Co3N (tricobalt nitride) (space group No. 187) was studied in PBEsol+DMFT, where its Sommerfeld parameter γ equals 62.44 mJ/(mol K²).
Within r2SCAN+rVV10, Bi2Sn2Se5 (space group No. 164) is found to have a vibrational entropy at 50 K of 78.3 J/(mol K), a vibrational entropy at 100 K of 189.9 J/(mol K), a vibrational entropy at 200 K of 331.2 J/(mol K), a vibrational entropy at 298 K of 418.5 J/(mol K), a vibrational entropy at 600 K of 573.3 J/(mol K) and a vibrational entropy at 1000 K of 687.6 J/(mol K).
Within r2SCAN meta-GGA, Nd2MgRuO6 (space group No. 14) is found to have a vibrational entropy at 50 K of 14 J/(mol K), a vibrational entropy at 100 K of 50 J/(mol K), a vibrational entropy at 200 K of 132 J/(mol K), a vibrational entropy at 298 K of 204 J/(mol K), a vibrational entropy at 600 K of 357 J/(mol K) and a vibrational entropy at 1000 K of 479 J/(mol K).
CoRhAl2 (space group No. 123) was studied in r2SCAN meta-GGA, where its hull distance equals 22 meV/atom, its cohesive energy (E_coh) equals 5.17 eV per atom, its electronic DOS g(E_F) equals 0.18 per eV per atom, its band value of the electronic specific heat coefficient equals 1.68 mJ/(mol K²) and its crystallographic density D_x equals 7.17 g cm⁻³.
Within r2SCAN meta-GGA, Hf2CrSi2 (space group C2/m) is found to have a cohesive energy (E_coh) of 5.77 eV per atom, an electronic DOS g(E_F) of 0.40 per eV per atom, a band value of the electronic specific heat coefficient of 4.75 mJ/(mol K²), a crystallographic density D_x of 9.40 g cm⁻³ and a spin-orbit-corrected formation energy per atom of -0.659 eV per atom.
Within r2SCAN meta-GGA, ThOs4As12 (space group Im-3) is found to have a constant-volume heat capacity (Cv, 50 K) of 92 J/(mol K), a constant-volume heat capacity (Cv, 100 K) of 241 J/(mol K), a constant-volume heat capacity (Cv, 200 K) of 362 J/(mol K), a constant-volume heat capacity (Cv, 298 K) of 394 J/(mol K), a constant-volume heat capacity (Cv, 600 K) of 416 J/(mol K) and a constant-volume heat capacity (Cv, 1000 K) of 422 J/(mol K).
Within PBEsol+DMFT, V4N (space group Pm-3m) (+0.5% biaxial strain in the (110) plane) is found to have a Sommerfeld parameter γ of 21.940 mJ/(mol K²).
PdAu (space group No. 221) was studied in PBEsol+DMFT, where its Sommerfeld parameter γ equals 2.912 mJ/(mol K²).